Computed values

ScTiFe2C [P4/mmm, tetragonal], at the lattice parameters of ScMnFe2C | DFT (r2SCAN) | magnetic moment per atom: 0.8 μ_B/atom
Ag7PbF12 [Cm, monoclinic] | DFT (r2SCAN) | magnetic moment per atom: 0.1 μ_B/atom
Ag3ScGeO5 [Cc, monoclinic] | DFT (r2SCAN) | magnetic moment per atom: 0.0 μ_B/atom
LaCoRhAs2 [P4/nmm, tetragonal] | DFT (r2SCAN) | magnetic moment per atom: 0.0 μ_B/atom